r2SCAN meta-GGA run on K2Na3AuO4 [C2/m] finished: energy of formation = -1.23 eV/atom
r2SCAN meta-GGA run on YIrAl5 [P4/mmm] finished: energy of formation = -0.69 eV/atom